We ran DFT (r2SCAN) on Cs<sub>2</sub>NaInH<sub>6</sub> (No. 225) and found that its V/N is 17 Å³ per atom. We ran DFT (r2SCAN) on Li<sub>2</sub>AgPS<sub>4</sub> (No. 31) and found that its E above hull is 0.0 meV atom⁻¹, its crystal binding energy relative to isolated atoms is 3.47 eV/atom and its density is 2.90 g/cm3.